First-principles data

Compound; Symmetry; System; Method; Remark; Result
HfPZr2; Cmcm, #63; -; r2SCAN meta-GGA; -; volume 19.7 Å³ per atom
BeCdGe2P4; I-4; P vacancy, in the growth that favours it most; r2SCAN with HSE06 band edges; further charges may be stable; "formation energy with Fermi level at valence band top (charge 0) 1.48 eV; formation energy with Fermi level at valence band top (charge -1) 2.21 eV"